When C<sub>4</sub>H<sub>10</sub>N<sub>2</sub>O<sub>4</sub> (Pccn, orthorhombic) ((010)-plane biaxial strain: -2%) is calculated with r²SCAN+D3(BJ) (remark: doubtful), the hole mass (harmonic mean over directions) is 6.111 m_e.